HSE run on rhombohedral LiTaO3, O vacancy hopping, +2 charge state (remark: not checked against measurements) finished: single-hop energy barrier at the third-shortest hop distance of 2.83 Å = 0.97 eV